DFT results

Crystal & Space group & Functional & Result \\
\hline
YAuGe & P63mc & rev-vdW-DF2 & unit cell volume 124.8 Å³; number of atoms in the cell 6 \\
NbRu2Pt & P4/mmm & SCAN+rVV10 & unit cell volume (4 atoms) 57.77 Å³ \\
Hf2ZrMoN4 & P2/m & DFT-PBEsol & cell volume (8 atoms) 88.82 Å³; volume per atom 11.10 Å³ \\
AgBSe2 & I-42d & hybrid DFT (HSE06) & volume of the unit cell 305.3 Å³; number of formula units Z 4 \\
CsLiCuAgBr4 & C2 & DFT-PBEsol & cell volume V (Z = 2) 497.2 Å³ \\
Sr2LaPaP4 & P2/m & r²SCAN+rVV10 & volume of the conventional unit cell (Z = 1) 215.8 Å³; volume per atom 26.97 Å³ \\
Ti2TaNi & Ama2 & DFT (r2SCAN) & volume of the unit cell (16 atoms) 244.9 Å³ \\
CsTcF6 & Fm-3m & SevenNet-0 (machine-learned potential) & unit cell volume (32 atoms) 953.4 Å³; volume per atom 29.79 Å³ \\
RbIn2ClBr2 & I4/mmm & r²SCAN0 & unit cell volume 439.7 Å³; number of formula units Z 2 \\
NiRu & Pm-3m & DFT-PBEsol & conventional cell volume (Z = 1) 23.84 Å³ \\
CsRbCaI4 & I4mm & DFT (LDA) & volume of the unit cell (14 atoms) 629.4 Å³ \\
Mn4OF6 & Ccce & PBE+U & cell volume V (Z = 4) 553.5 Å³; volume per atom 12.58 Å³ \\